formula	symmetry	method	lowest ω_opt(Γ) (r2SCAN+U, < 0 if imaginary) [cm⁻¹]	r2SCAN+U wavenumber of the highest optical mode at Γ excluding the non-analytical term [cm⁻¹]	lowest phonon frequency at cell-doubling wave vectors (r2SCAN+U, negative if imaginary) [cm⁻¹]	r2SCAN+U most negative phonon frequency (0 if no imaginary modes) [cm⁻¹]	phonon ω_max (r2SCAN+U) [cm⁻¹]	average vibrational frequency from r2SCAN with a Hubbard U correction [cm⁻¹]
BaNiO2	Cmcm, orthorhombic	r²SCAN+U, harmonic	36	600	35	0	628	301